At the GW (G0W0@r²SCAN) level, tetragonal Ti₂Ni₂GaSb (I4̄2d) shows a quasiparticle weight at the valence band maximum of 0.71 and a QP renormalization factor Z_CBM of 0.69.